Simulation summary

r2SCAN meta-GGA run on Y6RuCu5 in No. 65 finished: DOS at the Fermi level = 0.68 per eV per atom
diffusion Monte Carlo on cohesion (with LDA's fixed nodes, against r2SCAN) run on SiBr4 in No. 60 finished: DMC correction to E_coh = 0.10 eV atom⁻¹
r2SCAN + spin-orbit coupling run on Ba4Ta2WO12 in No. 160, electron carriers finished: 300 K Seebeck coefficient when doped to 1e+18 carriers per cubic centimeter = -567 uV/K, 300 K Seebeck coefficient when doped to 1e+19 carriers per cubic centimeter = -369 uV/K, 300 K Seebeck coefficient when doped to 1e+20 carriers per cubic centimeter = -176 uV/K, 300 K Seebeck coefficient when doped to 1e+21 carriers per cubic centimeter = -53 uV/K
r2SCAN meta-GGA run on BaPd6Ga4 in No. 187 finished: CIELAB lightness = 78, CIE a* = 2, color parameter b* = 1, chroma (C*ab) = 2
r2SCAN meta-GGA run on Y2Zr2N3 in C2/m finished: maximum phonon wavenumber = 529 cm⁻¹, phonon band centre = 292 cm⁻¹, Debye temperature from the mean phonon frequency = 560 K, largest gap in the vibrational density of states (VDOS) = 97 cm⁻¹, vibrational energy at 0 K = 54.3 meV atom⁻¹, isochoric specific heat capacity (298 K) = 0.362 J g⁻¹ K⁻¹
r2SCAN+U+rVV10 run on Co2NpCl8 in No. 15 finished: mean Bader effective charge QB of Co = 1.28 e, mean Bader effective charge QB of Np = 2.33 e, mean Bader effective charge QB of Cl = -0.61 e
r2SCAN + spin-orbit coupling run on GeVF4 in No. 31 finished: spin-only magnetisation = 0.42 T
r2SCAN meta-GGA run on CuAsP in No. 14 finished: C46 = -10.4 GPa
r2SCAN+rVV10 run on glassy Si-B-O-N (cation ratio Si:B = 92:8, N/(N+O) = 0.6) (remark: a learned potential made the glass) finished: average Born effective charge of B = 2.04 e, average Born effective charge of N = -2.24 e, average Born effective charge of O = -1.88 e, average Born effective charge of Si = 3.26 e
r2SCAN+rVV10 run on C4H5O2N3 in No. 4 finished: calculated band gap = 3.81 eV
r2SCAN with HSE06 band edges run on PtSn4 on AlGaN2(000-1) (remark: this method failed its lab check) finished: n-SBH = 1.74 eV, p-SBH = 2.44 eV
rVV10 run on C28H26N4S4 in P-1 (remark: doubtful: the cell isn't fully relaxed; without LO-TO splitting) finished: top zone-centre optical mode = 3019 cm⁻¹